{"compound": "Co3Ni", "space_group": "#12", "method": "r2SCAN meta-GGA", "calculated band gap [eV]": 0.00}